Computed values

* C4H8Br4O2Sn (Pbcn): r2SCAN+rVV10 elastic constant (C44) 9.1 GPa, elastic constant (C55) 7.2 GPa, elastic constant (C66) 8.0 GPa
* TiMnRhSi (F-43m, No. 216): r2SCAN meta-GGA elastic constant (C11) 434 GPa, elastic constant (C12) 143 GPa, elastic constant (C44) 126 GPa
* C26H34Br2N2 (P-1, No. 2): r2SCAN+rVV10 elastic constant (C45) 2.5 GPa, elastic constant (C46) -1.4 GPa, elastic constant (C56) -0.1 GPa
* Cr3NiP4 (Pm, No. 6): r2SCAN meta-GGA elastic constant (C44) 100 GPa, elastic constant (C55) 125 GPa, elastic constant (C66) 131 GPa, elastic constant (C15) -4.1 GPa, elastic constant (C25) -1.5 GPa, elastic constant (C35) -0.5 GPa
* C12H7LaN2O7 (Cc, No. 9): r2SCAN+rVV10 elastic constant (C11) 71.9 GPa, elastic constant (C12) 31.3 GPa, elastic constant (C13) 25.0 GPa, elastic constant (C22) 77.3 GPa, elastic constant (C23) 25.7 GPa, elastic constant (C33) 29.8 GPa
* LaYRhGa (Amm2): r2SCAN meta-GGA elastic constant (C11) 94.2 GPa, elastic constant (C12) 58.1 GPa, elastic constant (C13) 68.8 GPa, elastic constant (C22) 85.5 GPa, elastic constant (C23) 52.4 GPa, elastic constant (C33) 130 GPa
* La4CuZn3 (P4/mmm, No. 123): r2SCAN meta-GGA elastic constant (C11) 74.6 GPa, elastic constant (C12) 41.1 GPa, elastic constant (C13) 38.5 GPa, elastic constant (C33) 72.3 GPa, elastic constant (C44) 29.9 GPa, elastic constant (C66) 34.5 GPa
* Sr2Ta2O7 (C2/m, No. 12): r2SCAN meta-GGA elastic constant (C11) 154 GPa, elastic constant (C12) 70.6 GPa, elastic constant (C13) 78.1 GPa, elastic constant (C22) 106 GPa, elastic constant (C23) 73.9 GPa, elastic constant (C33) 107 GPa
* Hf2ZrZnN (Cmcm, No. 63): r2SCAN meta-GGA elastic constant (C44) 88.6 GPa, elastic constant (C55) 104 GPa, elastic constant (C66) 120 GPa
* Bi6SnSe10 (R-3m, No. 166): r2SCAN+rVV10 elastic constant (C11) 85.8 GPa, elastic constant (C12) 24.7 GPa, elastic constant (C13) 20.9 GPa, elastic constant (C33) 38.3 GPa, elastic constant (C44) 20.5 GPa, elastic constant (C14) -10.4 GPa
* Zr2MnFe3 (R-3m, No. 166): r2SCAN meta-GGA elastic constant (C11) 261 GPa, elastic constant (C12) 87.9 GPa, elastic constant (C13) 64.5 GPa, elastic constant (C33) 247 GPa, elastic constant (C44) 72.3 GPa, elastic constant (C14) 6.9 GPa
* Sc3ZnGa2 (P4/mmm, No. 123): r2SCAN meta-GGA elastic constant (C11) 116 GPa, elastic constant (C12) 66.9 GPa, elastic constant (C13) 70.5 GPa, elastic constant (C33) 112 GPa, elastic constant (C44) 79.1 GPa, elastic constant (C66) 78.9 GPa
* LaPdZnAl2 (Imm2): r2SCAN meta-GGA elastic constant (C44) 46.7 GPa, elastic constant (C55) 36.3 GPa, elastic constant (C66) 25.4 GPa
* M'-type DyTaO4: r2SCAN meta-GGA elastic constant (C44) 66.7 GPa, elastic constant (C55) 77.6 GPa, elastic constant (C66) 76.7 GPa, elastic constant (C15) 20.0 GPa, elastic constant (C25) -7.2 GPa, elastic constant (C35) 13.2 GPa
* Ba(PF6)2 (P1, No. 1): r2SCAN+rVV10 elastic constant (C11) 36.2 GPa, elastic constant (C12) 18.1 GPa, elastic constant (C13) 10.8 GPa, elastic constant (C22) 40.4 GPa, elastic constant (C23) 9.3 GPa, elastic constant (C33) 32.5 GPa
* PrFeSi2 (Cmcm, No. 63): r2SCAN meta-GGA elastic constant (C44) 78.5 GPa, elastic constant (C55) 83.4 GPa, elastic constant (C66) 81.0 GPa
* Ta2Ru5SiB2 (P4/mbm): r2SCAN meta-GGA elastic constant (C11) 521 GPa, elastic constant (C12) 221 GPa, elastic constant (C13) 188 GPa, elastic constant (C33) 535 GPa, elastic constant (C44) 163 GPa, elastic constant (C66) 189 GPa
* ThB4O8 (C2/c): r2SCAN meta-GGA elastic constant (C11) 349 GPa, elastic constant (C12) 75.6 GPa, elastic constant (C13) 136 GPa, elastic constant (C22) 353 GPa, elastic constant (C23) 69.8 GPa, elastic constant (C33) 268 GPa
* Ca2MgPtO6 (P21/c, No. 14): r2SCAN meta-GGA elastic constant (C44) 84.1 GPa, elastic constant (C55) 66.2 GPa, elastic constant (C66) 67.8 GPa, elastic constant (C15) -3.8 GPa, elastic constant (C25) -0.4 GPa, elastic constant (C35) -0.7 GPa
* (NH3OH)2TiF6·2H2O (P21/c, No. 14): r2SCAN+U+rVV10 elastic constant (C46) 2.7 GPa
* C5H4O3N2 (Cmc21, No. 36): r2SCAN+rVV10 (remark: elastically unstable) elastic constant (C44) 44.8 GPa, elastic constant (C55) 1.8 GPa, elastic constant (C66) -1.7 GPa
* Fe3Ni5 (Cmmm): r2SCAN meta-GGA elastic constant (C44) 131 GPa, elastic constant (C55) 136 GPa, elastic constant (C66) 131 GPa
* Ca2Ga (Pnma): r2SCAN meta-GGA elastic constant (C44) 21.7 GPa, elastic constant (C55) 12.4 GPa, elastic constant (C66) 24.7 GPa
* YbIn2 (P63/mmc, No. 194): r2SCAN meta-GGA elastic constant (C11) 98.4 GPa, elastic constant (C12) 47.8 GPa, elastic constant (C13) 23.3 GPa, elastic constant (C33) 74.2 GPa, elastic constant (C44) 42.4 GPa
* PtAg4Au3 (C2/m, No. 12): r2SCAN meta-GGA elastic constant (C46) -1.1 GPa
* KHS2O7 (P21/c, No. 14): r2SCAN meta-GGA elastic constant (C46) 0.8 GPa
* Sr8Rh2Pd (P-1, No. 2): r2SCAN meta-GGA elastic constant (C24) -3.9 GPa, elastic constant (C25) -0.6 GPa, elastic constant (C26) 1.8 GPa, elastic constant (C34) -3.2 GPa, elastic constant (C35) -3.2 GPa, elastic constant (C36) -0.4 GPa
* Ti2VMo5 (I4/mmm, No. 139): r2SCAN meta-GGA elastic constant (C11) 330 GPa, elastic constant (C12) 158 GPa, elastic constant (C13) 163 GPa, elastic constant (C33) 328 GPa, elastic constant (C44) 23.8 GPa, elastic constant (C66) 25.7 GPa
* NiRhPd2 (Cm, No. 8): r2SCAN meta-GGA elastic constant (C46) 23.7 GPa
* VCoIr (P63/mmc, No. 194): r2SCAN meta-GGA elastic constant (C11) 477 GPa, elastic constant (C12) 183 GPa, elastic constant (C13) 118 GPa, elastic constant (C33) 577 GPa, elastic constant (C44) 116 GPa
* Ba8Pt3Si43 (R32, No. 155): r2SCAN meta-GGA elastic constant (C11) 167 GPa, elastic constant (C12) 47.8 GPa, elastic constant (C13) 39.8 GPa, elastic constant (C33) 177 GPa, elastic constant (C44) 54.3 GPa, elastic constant (C14) -8.0 GPa
* LaCoN3 (P-1, No. 2): r2SCAN meta-GGA elastic constant (C11) 95.0 GPa, elastic constant (C12) 66.1 GPa, elastic constant (C13) 67.0 GPa, elastic constant (C22) 155 GPa, elastic constant (C23) 54.9 GPa, elastic constant (C33) 134 GPa